Computed values

Compound; Space group; Case; Method; Remark; Result
MoIn2SbO8; Cmmm; -; DFT (LDA); "not the ground state; doubtful: it includes the strain energy of another functional's geometry"; enthalpy of formation -1.96 eV per atom
Mg2ZrRu4Ge; P4/mmm; -; hybrid DFT (HSE06); -; compression modulus 182 GPa
(10-1)-oriented BiTeS surface; C2/m; terminated by half a layer of S over Bi; r²SCAN+rVV10; -; surface energy 0.40 J/m²
K2Cd2OSe2; C2/m; +3% biaxial strain in the (010) plane, other dimensions held; SevenNet-0 (machine-learned potential); -; minimum optical phonon frequency ω_min at the Γ point (imaginary modes negative) 57.88 1/cm
Zr3Ni4Sb2As2; I-42m; -; hybrid DFT (HSE06); -; "calculated minimum direct energy gap 1.36 eV; calculated fundamental gap including spin–orbit effects 0.74 eV; calculated SOC-corrected minimum direct gap 1.31 eV"
Rb3KLi2Bi2; P3m1; -; r²SCAN+rVV10; -; "energy above the ground-state hull 46 meV/atom; cohesive energy per atom 1.97 eV per atom; crystal density 3.95 g/cm³; energy of formation including the spin-orbit interaction -0.493 eV per atom"
AgAlSe2; P3m1; [1-100] axis strained uniaxially by +0.75%; DFT-PBEsol; -; minimum optical phonon frequency ω_min at the Γ point (imaginary modes negative) 51.97 1/cm
Cu2NiAlS4; C2; -; DFT (r2SCAN); -; density of states at the Fermi level 0.40 per eV per atom
LaPdAgSi2; I-4m2; -; DFT (r2SCAN); -; enthalpy of formation -0.71 eV per atom
SbO; P-3m1; -; rVV10; -; minimum optical phonon frequency ω_min at the Γ point (imaginary modes negative) -185.4 1/cm
AlGa3P2As2; P3m1; pressure: 4 GPa; SevenNet-l3i5 (machine-learned potential); -; atomic volume 21.0 Å³ per atom
InGa7As8; F-43m; -; DFT (r2SCAN); -; "average linear CTE at 100 K 3.1 ppm/°C; average linear CTE at 200 K 5.8 ppm/°C; average linear CTE at 300 K 6.6 ppm/°C; average linear CTE at 400 K 6.9 ppm/°C; average linear CTE at 500 K 7.0 ppm/°C; average linear CTE at 700 K 7.1 ppm/°C"
Sc6MgIn; P4/mmm; -; DFT (r2SCAN); -; "Re εr at 633 nm wavelength -5.9; absorptive part ε2 of the complex permittivity for 633 nm light 13"
NbV2P; Cmcm; under biaxial strain of -3% in the (001) plane; PBEsol+DMFT; -; "largest long-lived d-shell local moment in the paramagnetic state 0.140 μ_B; instantaneous d-shell moment (maximum over sites) 1.828 μ_B; quasiparticle mass renormalisation 1.210"
Sc4RuPt2; R-3m; -; DFT (r2SCAN); -; "plasma energy 4.16 eV; Fermi velocity vF (rms) 5.07 ×10⁵ m/s; product of electrical resistivity ρ and carrier mean free path λ 14.9 ×10⁻¹⁶ Ω m²; minimum plasma energy ħω_p 4.05 eV; max. plasma freq. 4.36 eV; electrical resistivity times electron mean free path (ρ·λ) for transport along the best axis 14.3 ×10⁻¹⁶ Ω m²"
MgMnPa2O8; C2; -; DFT (r2SCAN); -; paramagnetic Curie–Weiss temperature -6.3 K
AgAuSn4; P4/mmm; -; DFT-PBEsol; -; "near-Fermi-level density of states (DOS, window half-width ≈ 0.2 eV) 0.568 states/eV per atom; direction-averaged Drude plasma frequency 7.524 eV; ωp (basal plane) 7.408 eV; c-axis unscreened plasma energy 7.749 eV; direction-averaged resistivity scaling figure of merit (ρ0λ) 9.190 10⁻¹⁶ Ω m²; ab-plane ρ × λ 9.254 10⁻¹⁶ Ω m²"
(110)-oriented CoCuAl2 surface; Fm-3m; 10.2 Å thick film; MVS; -; work function φ 4.77 eV
LuScCoSi2; C2/m; -; DFT (r2SCAN); -; net magnetic moment μ 0.09 Bohr magnetons per atom
Rb2PdBr2Cl2; Pmm2; -; hybrid DFT (HSE06); -; "calculated minimum direct energy gap 2.87 eV; calculated fundamental gap including spin–orbit effects 2.75 eV"
PtAg2Au6; C2/m; -; DFT (r2SCAN); -; "unscreened Drude plasma energy 7.28 eV; minimum principal-axis bare plasma energy ħω_p,min 6.67 eV; localised surface plasmon Q factor (−ε1/ε2) for 633 nm light 1.0; solar energy absorption of an opaque layer 26 %; VLT (10 nm film) 38 %; hyperbolic window width 0.00 eV"
In2S3; Cc; -; r²SCAN+rVV10 and r²SCAN; signs depend on the cell's orientation; "piezoelectric modulus e11 -0.26 C m⁻²; piezoelectric modulus e12 0.28 C m⁻²; piezoelectric modulus e13 0.02 C m⁻²; piezoelectric modulus e15 -0.21 C m⁻²; piezoelectric modulus e24 -0.10 C m⁻²; piezoelectric modulus e26 0.24 C m⁻²"
Cu3TiCl2F6; P-1; -; r²SCAN+U; -; net magnetic moment μ 0.00 Bohr magnetons per atom
NaSrP3O9; P-1; temperature: 300 K; DFT (r2SCAN); -; "median phonon group velocity (heat-carrying modes, κ_max direction) 1.8 km/s; median heat-carrier lifetime in the most thermally conductive direction 2.1 ps"